Calculated properties

At the r2SCAN meta-GGA level, SrPbGeO4 (P2_12_12_1, orthorhombic) shows a principal EFG component V_zz at the Sr site of 5.70 ×10²¹ V/m², a η_Q(Sr) of 0.18, a Sr quadrupolar coupling constant C_Q (absolute value) of 42.0 MHz, a Sr NQR frequency ν_NQR (highest line) of 6.99 MHz, a principal EFG component V_zz at the Pb site of -32.4 ×10²¹ V/m² and a η_Q(Pb) of 0.40.
At the DD-RSH-CAM level, a Ti-on-Zr antisite defect in ordered PbZr0.2Ti0.8O3 (Cmm2, orthorhombic) shows an E(0/-1) - E_VBM of 3.58 eV.
At the r2SCAN meta-GGA level, Sc10Ge6C (P-31m, trigonal) shows an E_f of -0.94 eV atom⁻¹.
According to r2SCAN+U, perovskite RbCuF3 (I4/mcm, tetragonal) has a largest sphere-integrated spin magnetisation of 0.78 Bohr magnetons and a ΔE (lowest non-altermagnetic order minus lowest altermagnetic order) of -5.7 meV per magnetic atom.